DFT results

Lu2O3 [Ia-3] by DD-r2SCANH with spin-orbit coupling → DD-r2SCANH minimum direct gap minus fundamental gap 0.00 eV